Computed values

PBEsol gives PdNiInSb [P4mm, no. 99] a unit cell volume (4 atoms) of 70.35 Å³ and a volume per atom of 17.59 Å³.

r2SCAN predicts that BaAg$_{5}$ [P6/mmm, no. 191] has a unit cell volume of 136.1 Å³ and a number of atoms in the cell of 6.